Computed values

## Ruddlesden-Popper Sr2TiO4
r2SCAN results
conventional cell volume (Z = 2): 190.3 Å³
volume per atom: 13.59 Å³

## Ti3V3Al2C4 (P3m1)
PBE results
conventional cell volume (Z = 1): 142.3 Å³

## LuAlSi2O7 (No. 5)
r²SCAN+rVV10 results
conventional cell volume: 235.1 Å³
number of atoms in the cell: 22
volume per atom: 10.69 Å³

## YS2 (No. 129)
r2SCAN results
conventional cell volume: 118.6 Å³
number of formula units Z: 2

## Lu2Sn2O7 (Imma)
HSE06 results
conventional cell volume (Z = 4): 551.8 Å³
volume per atom: 12.54 Å³

## MgPb3SnS5 (No. 160)
HSE06 results
conventional cell volume (hexagonal axes): 730.3 Å³
number of formula units Z: 3
volume per atom: 24.34 Å³

## MgCd2Zn3O6 (No. 146)
PBEsol results
conventional cell volume (hexagonal axes): 471.6 Å³
number of formula units Z: 3

## CaMg2Hf9P3 (No. 164)
r2SCAN results
conventional cell volume (Z = 1): 344.4 Å³
volume per atom: 22.96 Å³